Simulation summary

- triclinic AlSi2O5F [P-1, triclinic]: HSE06 calculated least direct gap 8.28 eV
- triclinic Li8TaO6 [P-1, triclinic]: r2SCAN nearest neighbours (Li–O) 1.85 Å, nearest neighbours (Ta–O) 2.02 Å
- φ-Mn3Al10: r2SCAN field gradient Vzz (Mn) -3.47 ×10²¹ V/m², field gradient's asymmetry (Mn) 0.49, quadrupole coupling size (Mn) 27.7 MHz, highest NQR line (Mn) 7.96 MHz
- tetragonal CoPtSnO6 [P42nm, tetragonal]: r2SCAN+U net magnetic moment 0.00 μB/atom
- triclinic (C4H4N2)(C2I2) [P-1, triclinic]: r2SCAN+rVV10 density 2.81 g/cm³, energy above competing phases 530 meV/atom, cohesive energy 4.55 eV/atom
- triclinic C14H4Cl6N4 [P-1, triclinic]: r2SCAN+D3(BJ) volume 13.6 Å³/atom
- Ta3NbPd8 [C2/m]: PBEsol volume 15.3 Å³/atom
- a-Si-Al-O-N (cation ratio Si:Al = 93:7, N/(N+O) = 0.93): r2SCAN+rVV10 (remark: a learned potential made the glass) density 3.02 g/cm³